tetragonal LiO2Tl (space group I41/amd, tetragonal)
functional: r2SCAN
specific heat capacity at constant volume cV (T = 298 K): 0.358 J/g·K

orthorhombic iridium(IV) sulfide (space group Pnma, orthorhombic), 300 K
functional: r2SCAN
cubic-to-harmonic force ratio in percent at classical thermal displacements: 11
four-phonon scattering as a percentage of all scattering of heat-carrying phonons: 2
percentage of κ_lat carried by phonon coherences: 1

monoclinic Ca2FeNb2O8 (space group C2/c, monoclinic)
functional: r2SCAN+U
electric field gradient Vzz at Ca: 4.05 ×10²¹ V/m²
η of the EFG at Ca: 0.86
magnitude of the Ca quadrupole coupling constant: 4.00 MHz
highest Ca NQR frequency: 0.790 MHz
electric field gradient Vzz at Fe: 13.5 ×10²¹ V/m²
η of the EFG at Fe: 0.15

(0001) rhombohedral Sb3ScTe6 surface (space group R-3m, rhombohedral), top layer Te, then 3 Te
functional: r2SCAN+rVV10
calculated surface electronic gap: 0.70 eV

hexagonal AuSb2Sc6 (space group P-62m, hexagonal)
functional: r2SCAN
average Bader charge of Sc: 1.32 e
average Bader charge of Au: -3.33 e
average Bader charge of Sb: -2.31 e

orthorhombic In2Sc3Zr3 (space group Pmmm, orthorhombic)
functional: r2SCAN
C44: 68.0 GPa
C55: 62.3 GPa
C66: 58.2 GPa

RbCuS4 (space group P212121)
functional: r2SCAN
calculated minimum direct band gap: 1.95 eV

Ge2BiSbSe5 (space group Cm), -1% uniaxial strain along [100]
functional: r2SCAN
volume per atom: 27 A^3/atom

monoclinic Co2Na5O5 (space group C2/c, monoclinic)
functional: r2SCAN+U
effective mass of holes at 3° to the c-axis: 5.2 m_e
hole mass along the b-axis: 5.7 m_e
m* of holes at 3° from the normal to (100): 11 m_e

hexagonal AsNiSc (space group P63mc, hexagonal)
functional: r2SCAN
density of states at the Fermi level: 0.084 per eV per atom

monoclinic BiHg3I3 (space group Pm, monoclinic), under uniaxial strain of -1.5% in the [010] direction
functional: PBEsol
volume per atom: 39 A^3/atom

monoclinic In2SSb2SeTe4 (space group P2/m, monoclinic)
functional: LDA
E_form: -0.3 eV atom⁻¹